Simulation summary

Compound, Symmetry, System, Functional, Remark, Result
LiTl₂LaBr₆, No. 14, -, r²SCAN+rVV10, -, ΔEf -1.6 eV per atom
vacancy-ordered double perovskite Cs₂SnI₆, -, -, r²SCAN with spin–orbit coupling, "The undoped crystal's own electrons and holes change the coefficient by 10 μV/K or more up to 10¹⁸ per cm³ at 300 K, up to 10¹⁹ at 600 K and up to 10²⁰ at 900 K, and the second set's often at heavier doping and lower temperature too. Those values, of which some even have their sign reversed, hang on the gap, and on giving electrons and holes the same relaxation time. r2SCAN usually makes a gap too narrow. HSE06 gives these bands a gap of 0.64 eV", ratio of electrical conductivity to relaxation time at 300 K without doping 0.027 ×10¹⁸ per Ω m s; ratio of electrical conductivity to relaxation time at 600 K without doping 0.55 ×10¹⁸ per Ω m s; ratio of electrical conductivity to relaxation time at 900 K without doping 1.9 ×10¹⁸ per Ω m s
NiPo₂, No. 164, -, r²SCAN+rVV10, -, energy width ΔE of the hyperbolic window 0.00 eV; mean interband ε″ (800–2500 nm) 38
Ca(VₓSc₁₋ₓ)₂O₄ (x = 0.375), No. 14, configurationally random alloy, r²SCAN+U, -, average volume per atom 11 Å³/atom
K2NbCl6, P-3m1, "(10-10) surface, 11.9 Å film", r²SCAN, -, average distance from each atom to its closest neighbor 2.600 Å; vertical distance between the film's topmost and bottommost nuclei 9.912 Å; closest atom–atom distance 2.388 Å
CrMn2Fe4, P1, -, r²SCAN, -, magnetic polarization J 1.81 T; spin polarization at the Fermi level -25 %
ScVO₂(TeO₃)₂, No. 14, -, perturbation theory (r²SCAN), -, clamped-ion permittivity ε∞ used for AMSET transport calculations 3.9
In₄Ga₂P₅As, No. 156, +1.5% [1-100] uniaxial strain, HSE06, -, a-axis length 4.134 Å; lattice parameter c 20.09 Å; mass per unit volume 4.672 g cm⁻³; average distance from each atom to its closest neighbor 2.482 Å; minimum distance from Ga to its nearest neighbors 2.365 Å; longest Ga–neighbour distance in the first coordination sphere 2.493 Å